DFT results

When orthorhombic HfTaIr intermetallic (space group Pmmn) is calculated with DFT-r2SCAN, the abs(CQ) for Ta is 1003 MHz and the highest NQR transition frequency for Ta is 214 MHz.

We ran HSE06 + spin-orbit coupling on trigonal Ge₃Te₂Se (space group P3m1) and found that its Seebeck coefficient Sa of the undoped material at 300 K is 237 uV/K, its Seebeck coefficient Sa of the undoped material at 600 K is 55 uV/K, its Seebeck coefficient along c at zero doping and T = 600 K is -489 uV/K and its Seebeck coefficient along c at zero doping and T = 900 K is -326 uV/K.

We ran DFT-r2SCAN on ZrZnIn (space group Amm2) and found that its density of states at the Fermi level is 0.43 per eV per atom.

We ran r2SCAN+rVV10 with HSE06 band edges on Sn on In's site in Ba2InSbSe5 (space group Cmc21) (remark: further charges may be stable; By its imaginary polar vibration the perfect crystal would distort at 0 K, and these numbers are for the undistorted form) and found that its ε(1-/1+) − Ev is 1.08 eV and its Ec − ε(1-/1+) is 0.40 eV.

As measured, unstrained SiO2 (phase not stated) has an electronic permittivity of 2.37 and a refractive index of 1.55 (mean index). We ran DFT-PBEsol on orthorhombic SiO₂ (space group C222₁) (+1.2% shear strain between [100] and [010]) and found that its lowest optical-branch frequency at the BZ center (negative for an imaginary mode) is 41.18 cm^-1, its mean high-frequency relative permittivity is 2.228 and its orientationally averaged refractive index in the long-wavelength limit is 1.493.

We ran BEEF-vdW on the (010) surface of BaMgO2 (space group Pnma) (8.7 Å film) and found that its E_vac − E_VBM is 4.0 eV.

When orthorhombic Y₂RuIrAl intermetallic (space group Imm2) is calculated with DFT-r2SCAN, the interband imaginary permittivity ε″ at 0.5 eV is 39, the interband imaginary permittivity ε″ at 0.75 eV is 49, the interband imaginary permittivity ε″ at 1 eV is 34, the interband imaginary permittivity ε″ at 1.25 eV is 24, the interband imaginary permittivity ε″ at 1.5 eV is 21 and the interband imaginary permittivity ε″ at 2 eV is 16.

When monoclinic Ba₂GeP₂ (space group P2₁/c) is calculated with r2SCAN+rVV10, the upper limit of the phonon spectrum is 392 cm^-1, the highest LO phonon frequency at Γ is 392 cm^-1, the arithmetic mean of the phonon frequencies is 155 cm^-1, the Debye temperature from the mean phonon frequency is 297 K, the largest gap in the phonon spectrum is 78 cm^-1 and the ZPVE is 28.8 meV per atom.

We ran DFT-r2SCAN on tetragonal strontium iridium zinc silicide Sr₂Ir₃ZnSi₄ (space group P-4m2) and found that its Vzz(Sr) is 3.41 ×10²¹ V/m², its (Vxx − Vyy)/Vzz at the Sr site is 0.61, its abs(CQ) for Sr is 25.1 MHz, its highest NQR transition frequency for Sr is 4.06 MHz, its Vzz(Zn) is 1.13 ×10²¹ V/m² and its (Vxx − Vyy)/Vzz at the Zn site is 0.00.

When trigonal lithium radium gallium fluoride LiRaGaF₆ (space group P312) is calculated with DFT-r2SCAN, the me* (∥ ab) is 0.52 m₀ and the electron effective mass me* along the c direction is 0.53 m₀.

We ran DFT-r2SCAN on rhombohedral La₆NiIr₂Pt intermetallic (space group R3) and found that its density of states at the Fermi level is 0.71 per eV per atom.

We ran DFT-HSE06 on a Sc_Al-O_N pair in wurtzite AlN and found that its ε(0/1+) − Ev is 4.81 eV, its Ec − ε(0/1+) is 0.79 eV, its ε(1-/0) − Ev is 5.15 eV and its Ec − ε(1-/0) is 0.44 eV.

When Fe5Ga (space group Cmmm) is calculated with PBEsol+DMFT at 600 K with a fixed double counting, paramagnetic, the DMFT gap in the paramagnetic phase is 0.0 eV, the maximum DMFT instantaneous local moment √⟨m_z²⟩ is 2.56 Bohr magnetons and the largest long-time local moment (z component, paramagnetic DMFT) is 2.21 Bohr magnetons.

When tetragonal calcium iron oxide CaFeO₂ (space group P-42₁m) is calculated with Boltzmann equation in r2SCAN+U, the coherence fraction κC/κL at 300 K (r2SCAN+U, BTE) is 4.77 % and the r2SCAN+U BTE mode-averaged phonon linewidth normalized by frequency at 300 K is 2.53 %.

When cubic RhSnBi intermetallic (space group F-43m) is calculated with DFT-HSE06, the calculated band gap is 0.0 eV.

When orthorhombic barium bismuth sulfide BaBi₂S₄ (space group Cmcm) is calculated with DFT-r2SCAN, the ΔHf is -1.0 eV/atom.

When monoclinic zirconium tantalum selenide ZrTaSe₄ (space group P2/m) is calculated with r2SCAN+rVV10, the Vzz(Zr) is -4.51 ×10²¹ V/m², the (Vxx − Vyy)/Vzz at the Zr site is 0.32, the abs(CQ) for Zr is 19.2 MHz, the highest NQR transition frequency for Zr is 5.64 MHz, the Vzz(Ta) is -14.6 ×10²¹ V/m² and the (Vxx − Vyy)/Vzz at the Ta site is 0.35.

When orthorhombic molybdenum manganese germanide MoMnGe (space group Pnma) (double counting: fixed, bands: pbesol, kelvin: 600) is calculated with PBEsol+DMFT at 600 K with a fixed double counting, paramagnetic, the DMFT gap in the paramagnetic phase is 0.0 eV, the largest long-time local moment (z component, paramagnetic DMFT) is 2.55 Bohr magnetons and the maximum DMFT instantaneous local moment √⟨m_z²⟩ is 2.99 Bohr magnetons.

When monoclinic silver magnesium fluoride Ag₂Mg₃F₈ (space group C2/m) is calculated with DFT-r2SCAN, the average electron effective mass is 0.60 m₀.

We ran r2SCAN+rVV10 on Ru3Ge4As3 (space group Im-3m) and found that its bulk modulus B0 is 164 GPa.

We ran DFT-r2SCAN on monoclinic beryllium phosphide BeP₂ (space group C2/c) (at 300 K) and found that its median MFP of heat-carrying phonons is 370 nm, its median group velocity vg of the heat carriers is 4.7 km s⁻¹ and its median τph (heat carriers) is 72 ps.

We ran DFT-r2SCAN on tetragonal Pd₂MgCu₃ intermetallic (space group P4/mmm) and found that its lowest optical-branch frequency at the BZ center (negative for an imaginary mode) is 96.95 cm^-1.

When half-Heusler LiCdAs (space group F-43m) is calculated with DFT-r2SCAN, the (∂Eg/∂T)_V at 300 K is -0.05 meV/K, the explicit (electron-phonon) part of the zero-point shift of Eg is -27 meV and the electron-phonon renormalization of the band gap at 300 K (fixed lattice) is -34 meV.

When rhombohedral CaMn₃SiGe₃O₁₂ (space group R-3) is calculated with DFT-HSE06 (remark: not the ground state), the ΔHf is -2.0 eV/atom.